DFT results

ScAl4N5 [I-4m2], V_Sc^{0}, 50-atom cell; HSE06 hybrid DFT; avg. 1NN radial relaxation around the defect (+ outward, − inward): 0.118 angstrom; maximum host-atom displacement Δr_max: 0.157 angstrom
Y2Rh3PdIn2 [P3m1], Pd_Y^{0} (next to 6 In, 1 Pd and 7 Rh), 32-atom cell; r2SCAN meta-GGA; avg. 1NN radial relaxation around the defect (+ outward, − inward): -0.061 angstrom; maximum host-atom displacement Δr_max: 0.163 angstrom
HfGe2SiO8 [Pm], V_Si^{0}, 48-atom cell; r2SCAN meta-GGA; avg. 1NN radial relaxation around the defect (+ outward, − inward): 0.261 angstrom; maximum host-atom displacement Δr_max: 0.430 angstrom
Sn8Ge2S9Se [P1], V_S^{0} (site 9 of 9), 40-atom cell; DFT (PBEsol); avg. 1NN radial relaxation around the defect (+ outward, − inward): -0.052 angstrom; maximum host-atom displacement Δr_max: 0.470 angstrom
La2Au4Ga3Sb [P-4m2], neutral Ga vacancy (5-fold site), 30-atom cell; r2SCAN meta-GGA; avg. 1NN radial relaxation around the defect (+ outward, − inward): -0.422 angstrom; maximum host-atom displacement Δr_max: 2.017 angstrom
WMo5Al2 [P-4m2], V_W^{0}, 32-atom cell; r2SCAN meta-GGA; avg. 1NN radial relaxation around the defect (+ outward, − inward): -0.004 angstrom; maximum host-atom displacement Δr_max: 0.088 angstrom
AuCu7Sn8 [P-3m1], neutral Sn vacancy (site 2 of 4), 48-atom cell; r2SCAN meta-GGA; avg. 1NN radial relaxation around the defect (+ outward, − inward): 0.022 angstrom; maximum host-atom displacement Δr_max: 0.075 angstrom
Hf3Ti2C2N3 [R-3m], neutral Hf vacancy (next to 6 N), 40-atom cell; r2SCAN meta-GGA; avg. 1NN radial relaxation around the defect (+ outward, − inward): 0.097 angstrom; maximum host-atom displacement Δr_max: 0.108 angstrom
V3Ru [Fm-3m], v_V^{0} (next to 4 Ru and 4 V), 32-atom cell; r2SCAN meta-GGA; avg. 1NN radial relaxation around the defect (+ outward, − inward): -0.051 angstrom; maximum host-atom displacement Δr_max: 0.141 angstrom
Ag2Ga3Al6 [R-3m], Ga_Ag^{0}, 44-atom cell; r2SCAN meta-GGA; avg. 1NN radial relaxation around the defect (+ outward, − inward): 0.004 angstrom; maximum host-atom displacement Δr_max: 0.027 angstrom
ScRh3B [Pm-3m], neutral Rh vacancy, 35-atom cell; r2SCAN meta-GGA; avg. 1NN radial relaxation around the defect (+ outward, − inward): -0.492 angstrom; maximum host-atom displacement Δr_max: 0.492 angstrom
La2Pt3NiIn2 [P3m1], V_In^{0} (next to 6 Pt), 32-atom cell; r2SCAN meta-GGA; avg. 1NN radial relaxation around the defect (+ outward, − inward): -0.069 angstrom; maximum host-atom displacement Δr_max: 0.596 angstrom
Ga5AlNP5 [Pm], V_Ga^{0} (site 5 of 5), 24-atom cell; r2SCAN meta-GGA; avg. 1NN radial relaxation around the defect (+ outward, − inward): -0.146 angstrom; maximum host-atom displacement Δr_max: 0.257 angstrom
HfZrSbAs [P63mc], Sb_As^{0}, 32-atom cell; r2SCAN meta-GGA; avg. 1NN radial relaxation around the defect (+ outward, − inward): 0.142 angstrom; maximum host-atom displacement Δr_max: 0.155 angstrom
NbCoNiAl [F-43m], neutral Nb vacancy, 32-atom cell; DFT (PBEsol); avg. 1NN radial relaxation around the defect (+ outward, − inward): -0.427 angstrom; maximum host-atom displacement Δr_max: 0.967 angstrom
Ag2Zn5Al [I4/mmm], V_Ag^{0}, 32-atom cell; r2SCAN meta-GGA; avg. 1NN radial relaxation around the defect (+ outward, − inward): -0.075 angstrom; maximum host-atom displacement Δr_max: 0.092 angstrom